LaLu0.875Sc0.125O3 (Pnma), random solid solution by DFT-r2SCAN -> heat of formation -3.79 eV/atom
Pd2CoNiGe2 (P-4m2) by DFT-HSE06 (remark: doubtful: it includes the strain energy of another functional's geometry) -> heat of formation -0.39 eV/atom
LaPt3P (P4mm) by DFT-r2SCAN -> heat of formation -1.13 eV/atom
antifluorite Be2C by vdW-DF3-opt2 -> heat of formation -0.30 eV/atom; vs measured: formation enthalpy -117.2 kJ/mol (298 K)
Au2CuGaZn (P21/m) by DFT-r2SCAN -> heat of formation -0.13 eV/atom
CdCsLiO2 (C2/m) by SevenNet-l3i5 (machine-learned potential) -> heat of formation -1.31 eV/atom
Cs4IrO3S (Cm) by DFT (LDA) (remark: doubtful: it includes the strain energy of another functional's geometry) -> heat of formation -1.42 eV/atom
monoclinic FePO4 (P21/c) by r2SCAN+U -> heat of formation -2.19 eV/atom; vs measured: FePO4 (phase not stated): formation enthalpy -1297.5 kJ/mol (298 K)
NdThGeTaO8 (C2) by DFT-r2SCAN -> heat of formation -3.25 eV/atom
YScIn2N4 (P-42m) by PET-MAD-S 1.6 (machine-learned potential) -> heat of formation -0.92 eV/atom
rutile O2Sn (P42/mnm) by MS-PBEl -> heat of formation -1.61 eV/atom; vs measured: formation enthalpy -581 kJ/mol (tetragonal, 293 K)
C3H7NO4 (Pna21) by r2SCAN+rVV10 -> heat of formation -0.45 eV/atom
Al2Ga2N3Sb (Cmm2) by PET-OMAD-S (machine-learned potential) -> heat of formation -0.30 eV/atom
MgO6TeTi (P-31c) by DFT-r2SCAN -> heat of formation -2.25 eV/atom
AsC2Hf3 (P63/mmc) by DFT-r2SCAN -> heat of formation -1.13 eV/atom
BaPdSb (P-6m2) by PET-OMat-S (machine-learned potential) -> heat of formation -0.90 eV/atom
Cu2FeO4 (Imma) by r2SCAN+U -> heat of formation -0.96 eV/atom
SbGaNAs (Pmm2) by vdW-DF-cx (remark: doubtful: it includes the strain energy of another functional's geometry) -> heat of formation 0.14 eV/atom
Zr2TiNi2Pd2As4 (Pm) by DFT-r2SCAN -> heat of formation -0.82 eV/atom
CoCuInSb (Pmn21) by DFT-PBEsol -> heat of formation 0.03 eV/atom
B2Ru (Pmmn) by DFT (LDA) (remark: doubtful: it includes the strain energy of another functional's geometry) -> heat of formation -0.29 eV/atom
AsCu4Pd (F-43m) by DFT-HSE06 -> heat of formation 0.02 eV/atom
FeGaMn (Pnma) by DFT-r2SCAN -> heat of formation -0.16 eV/atom
B2Fe2OsY (P6422) by DFT-r2SCAN -> heat of formation -0.34 eV/atom
O6Pb2SiTi (P4/mmm) by WC (remark: doubtful: it includes the strain energy of another functional's geometry) -> heat of formation -2.23 eV/atom
Cu2HfSn2Y (P-3m1) by DFT-r2SCAN -> heat of formation -0.48 eV/atom
CrSe2 (Pa-3) by DFT-PBEsol -> heat of formation -0.39 eV/atom
CaCu2O3 (Pmmn) by r2SCAN+U+rVV10 -> heat of formation -1.62 eV/atom
Mg3Se5TeZn3 (P3m1) by DFT-HSE06 -> heat of formation -1.08 eV/atom
Cs2GdNaSb2 (Ibam) by r2SCAN+rVV10 -> heat of formation -0.86 eV/atom
AuBa3I5 (Pnma) by r2SCAN+rVV10 -> heat of formation -1.83 eV/atom
In2Pd2Y (P21/m) by DFT-r2SCAN -> heat of formation -0.75 eV/atom